Computed values

Within r2SCAN+D3(BJ), Ba2Ga3Al4Si [P-4m2] is found to have a unit cell volume of 220.7 Å³ and a number of formula units Z of 1.
Zr₄AlPb [P6̄m2, #187] was studied in PET-OMAD-S (machine-learned potential), where its unit cell volume (Z = 1) equals 127.0 Å³.
Within r2SCAN+SOC, AgHfNbC [P2/m] is found to have a unit cell volume (Z = 2) of 127.1 Å³ and a volume per atom of 15.89 Å³.
Y4AlN3 [P63/mmc] was studied in DFT-r2SCAN, where its unit cell volume equals 279.5 Å³ and its number of formula units Z equals 2.
Ga₃AlBAs₅ [Imm2, #44] was studied in DFT-r2SCAN, where its unit cell volume (20 atoms) equals 417.2 Å³ and its volume per atom equals 20.86 Å³.
CuMgSnS₄ [Imma, #74] was studied in DFT-r2SCAN, where its unit cell volume equals 556.1 Å³ and its number of formula units Z equals 4.
Within PET-MAD-S 1.6 (machine-learned potential), Fr₂AgScBr₂Cl₄ [I4/mmm, #139] is found to have a unit cell volume (20 atoms) of 614.8 Å³ and a volume per atom of 30.74 Å³.
Tm(OH)₂Cl [P2₁/m, #11] was studied in vdW-DF-cx, where its unit cell volume equals 135.0 Å³ and its number of atoms in the cell equals 12.
Within DFT-HSE06, MgAl₃TiN₅ [R3m, #160] is found to have a unit cell volume (hexagonal axes) of 305.4 Å³ and a number of formula units Z of 3.
CaFe₂ScN₃ [P4₂/mmc, #131] was studied in DFT-r2SCAN, where its unit cell volume equals 186.2 Å³ and its number of formula units Z equals 2.
Within DFT-r2SCAN, full-Heusler MnRh₂Si is found to have a unit cell volume (16 atoms) of 211.0 Å³.
Within DFT-HSE06, Ti2PdNiZn2In2 [P-4m2] is found to have a unit cell volume of 126.2 Å³, a number of formula units Z of 1 and a volume per atom of 15.78 Å³.
Hf3Rh3Si2Ge [P-6] was studied in DFT-PBEsol, where its unit cell volume equals 140.3 Å³ and its number of atoms in the cell equals 9.
Within DFT-r2SCAN, Lu₂Mo₃O₁₂ [C2/c, #15] is found to have a unit cell volume of 877.2 Å³, a number of formula units Z of 4 and a volume per atom of 12.90 Å³.
Cd4Sb2Se [P-6m2] was studied in DFT-PBEsol, where its unit cell volume equals 231.9 Å³, its number of atoms in the cell equals 7 and its volume per atom equals 33.13 Å³.
VCrAlC [P3̄m1, #164] was studied in DFT-r2SCAN, where its unit cell volume equals 92.72 Å³ and its number of formula units Z equals 2.
TiF₂ [R3m, #160] was studied in optB88-vdW, where its unit cell volume (hexagonal axes, Z = 3) equals 104.3 Å³.
Within DFT-r2SCAN, Cd₂Zn₂Se₃Te [C2, #5] is found to have a unit cell volume of 432.4 Å³ and a number of formula units Z of 2.
Within DFT-r2SCAN, pyroxene CaZnGe₂O₆ is found to have a unit cell volume of 477.6 Å³, a number of atoms in the cell of 40 and a volume per atom of 11.94 Å³.
Within DFT-PBEsol, ordered Hf₁.₅Zr₀.₅C [R3̄m, #166] is found to have a unit cell volume (hexagonal axes) of 582.5 Å³ and a number of atoms in the cell of 36.
Within DFT-r2SCAN, CoPt₄SnSe₁₂ [C2/m, #12] is found to have a unit cell volume of 811.4 Å³ and a number of formula units Z of 2.
Within DFT-HSE06, CaO3 [Aea2] is found to have a unit cell volume of 195.7 Å³ and a number of formula units Z of 4.
ZrSnS₄ [P2/m, #10] was studied in PBE+D3(BJ), where its unit cell volume equals 134.0 Å³ and its number of formula units Z equals 1.
ZnMoN₂ [P6₃mc, #186] was studied in r2SCAN+SOC, where its unit cell volume (Z = 2) equals 83.97 Å³.
Within DFT-HSE06, Cu₃P₂O₈ [P1̄, #2] (remark: not the ground state) is found to have a unit cell volume (13 atoms) of 145.8 Å³.
Th2ZnSi2 [Immm] was studied in DFT-r2SCAN, where its unit cell volume (Z = 2) equals 222.4 Å³.
Within DFT-PBEsol, HfZrO4 [Cmmm] is found to have a unit cell volume (12 atoms) of 150.6 Å³.
Sr₃Au₂Si₄ [C2/m, #12] was studied in DFT-r2SCAN, where its unit cell volume equals 432.0 Å³, its number of atoms in the cell equals 18 and its volume per atom equals 24.00 Å³.
Within DFT-r2SCAN, Nd16C2O23 [P1] is found to have a unit cell volume of 701.9 Å³ and a number of atoms in the cell of 41.
Within DFT-PBEsol, Li₂CuAuO₂ [Fmmm, #69] is found to have a unit cell volume of 580.7 Å³, a number of atoms in the cell of 48 and a volume per atom of 12.10 Å³.
Within DFT-r2SCAN, Be₂Hg₂Zn₃Te₇ [R3m, #160] is found to have a unit cell volume (hexagonal axes, 42 atoms) of 1205 Å³.
sanmartinite (ZnWO₄) was studied in SevenNet-0 (machine-learned potential), where its unit cell volume equals 138.7 Å³ and its number of atoms in the cell equals 12.